| Crystal | Symmetry | Functional | Heat capacity at constant pressure at 300 K by a learned potential [J/(mol K)] |
|---|---|---|---|
| SrBrCl | P-62m | PET-OMAD, quasi-harmonic to first order, at constant pressure (on a structure that the potential relaxed and DFT didn't) | 76.5 |
| PdYSi | Pnma | a learned potential, quasi-harmonic to first order, at constant pressure, on a structure that the potential relaxed and DFT didn't | 71.1 |
| L21 SnNi$_{2}$Sc | - | PET-OMAD, quasi-harmonic to first order, at constant pressure (on a structure that the potential relaxed and DFT didn't) | 97.6 |
| Mg2Pd5CdPb2 | R3m | a learned potential, quasi-harmonic to first order, at constant pressure, on a structure that the potential relaxed and DFT didn't | 251 |